Simulation summary

[r2SCAN+rVV10] NiGa15Bi8P8 in No. 5: volume of the unit cell (64 atoms) = 1578 Å³
[GGA-PBEsol] TaCu3 in No. 221: volume of the conventional unit cell (Z = 1) = 53.24 Å³, volume per atom = 13.31 Å³
[GGA-PBE] YTe in No. 187: unit cell volume = 58.96 Å³, number of formula units Z = 1
[HSE] Cu2In2Mo9Se11 in No. 15: unit cell volume (Z = 4) = 2015 Å³
[GGA-PBEsol] InGaPAs in Cm: unit-cell volume = 192.4 Å³, number of atoms in the cell = 8
[r²SCAN] Ti5TaAlSnO in No. 31: cell volume = 283.0 Å³, number of atoms in the cell = 18
[PET-OMat-S (machine-learned potential)] Rh10SnPb in No. 12: cell volume = 366.7 Å³, number of atoms in the cell = 24, volume per atom = 15.28 Å³
[GGA-PBEsol] cubic SrZrO3: unit cell volume = 70.31 Å³, number of formula units Z = 1